[DFT (PBE)] tetragonal LiAgO [I4/mmm, #139]: cell volume V (24 atoms) = 328.4 Å³